PbMg2Cl6 in No. 162; r²SCAN; bulk modulus 13 GPa